Calculated properties

crystal, space group, method, result
MgS, F-43m, r2SCAN+rVV10, unit cell volume (8 atoms) 179.4 Å³
BeK2Po2, Ibam, r2SCAN+rVV10, unit cell volume (20 atoms) 695.4 Å³; volume per atom 34.77 Å³